First-principles data

GFN1-xTB (tight binding) gives graphite (carbon) (P6₃/mmc) (+2% [11̄00] uniaxial strain, lateral dimensions fixed) a minimum optical phonon frequency ω_min at the Γ point (imaginary modes negative) of 22.67 cm⁻¹.